Ni5LaSi2 in Immm, no. 71
functional: r2SCAN
volume of the unit cell: 221.8 Å³
number of formula units Z: 2
volume per atom: 13.86 Å³

TaW3Se8 in P-6m2
functional: GFN1-xTB (tight binding)
unit cell volume (12 atoms): 224.5 Å³

In2GdCa2P4 in Pnnm, no. 58
functional: PBE+U
cell volume: 433.8 Å³
number of atoms in the cell: 18
volume per atom: 24.10 Å³

Ga3Zr6Hf4Sb3 in P-62m, no. 189
functional: PBEsol
cell volume: 327.4 Å³
number of atoms in the cell: 16

Pt2Zr2S3Se5 in Pm, no. 6
functional: r2SCAN+rVV10
cell volume V (12 atoms): 269.4 Å³

RaClF in P4/nmm
functional: r2SCAN+rVV10
conventional cell volume: 149.5 Å³
number of atoms in the cell: 6

Cd3SSe2 in P3m1, no. 156
functional: r2SCAN+D3(BJ)-ATM
unit cell volume (12 atoms): 328.0 Å³

Cd2Ag3LiGe2Se6Te2 in P1, no. 1
functional: r2SCAN
unit cell volume: 437.5 Å³
number of formula units Z: 1

Sn2HgSr in Cmcm, no. 63
functional: r2SCAN
volume of the conventional unit cell: 481.7 Å³
number of atoms in the cell: 16
volume per atom: 30.11 Å³

BiCuAg in I4mm, no. 107
functional: PBEsol
volume of the conventional unit cell: 115.5 Å³
number of formula units Z: 2

WHfN2 in P-6, no. 174
functional: PBEsol
volume of the conventional unit cell: 136.1 Å³
number of formula units Z: 3

CrWMoN3 in P3m1, no. 156
functional: PBEsol
unit cell volume: 56.23 Å³
number of atoms in the cell: 6

WMoSi4 in Cmme
functional: PET-OMAD-S (machine-learned potential)
unit cell volume: 319.8 Å³
number of atoms in the cell: 24

ordered Ga0.5Al0.5Sb in R3m, no. 160
functional: PBEsol
unit cell volume (hexagonal axes): 347.6 Å³
number of atoms in the cell: 12

AlIn3B2N6 in Cm, no. 8
functional: r2SCAN
volume of the unit cell (24 atoms): 267.6 Å³

AgLa2 in P4/mmm
functional: MACE-MPA-0 (machine-learned potential)
cell volume (Z = 2): 184.8 Å³
volume per atom: 30.79 Å³

ScSmRb2Se4 in R-3m, no. 166
functional: r2SCAN+rVV10
cell volume (hexagonal axes): 705.1 Å³
number of formula units Z: 3

WSeS in P-6m2, no. 187
functional: r2SCAN+rVV10
unit cell volume (6 atoms): 116.0 Å³

CuBr in Fm-3m
functional: r2SCAN
unit cell volume (Z = 4): 153.4 Å³

SnPN3 in Amm2, no. 38
functional: PBE
volume of the unit cell: 141.1 Å³
number of formula units Z: 2

Ni2ErB2 in C2/c, no. 15
functional: PBE
volume of the conventional unit cell (Z = 4): 238.4 Å³

La2Ba3Te10 in I4/mmm, no. 139
functional: rev-vdW-DF2
cell volume (Z = 2): 1047 Å³

β-Li3N in P6_3/mmc, no. 194
functional: PET-OMAD-S (machine-learned potential)
unit cell volume (Z = 2): 67.37 Å³

Mo2AlTlO8 in P-3m1, no. 164
functional: r2SCAN
unit cell volume: 197.5 Å³
number of atoms in the cell: 12

WTiC2 in P-4m2
functional: r2SCAN
unit cell volume: 51.62 Å³
number of formula units Z: 1

Pd6AlHf in P4/mmm, no. 123
functional: PET-OMat-S (machine-learned potential)
cell volume (16 atoms): 248.1 Å³

In2CuSe4 in I-4, no. 82
functional: r2SCAN+rVV10
volume of the unit cell (Z = 2): 360.4 Å³
volume per atom: 25.74 Å³

Zn2SrSb2 in P-3m1, no. 164
functional: r2SCAN+rVV10
conventional cell volume (Z = 1): 133.9 Å³

GaHf2C in Cmcm, no. 63
functional: r2SCAN
cell volume V: 258.4 Å³
number of formula units Z: 4
volume per atom: 16.15 Å³

Al3GeS2 in P3m1, no. 156
functional: r2SCAN
cell volume V: 134.9 Å³
number of atoms in the cell: 6

L12 AlZr3
functional: PBEsol
cell volume (Z = 1): 81.13 Å³

Hf4AlC2Bi in P-6m2, no. 187
functional: r2SCAN
unit cell volume (Z = 1): 138.5 Å³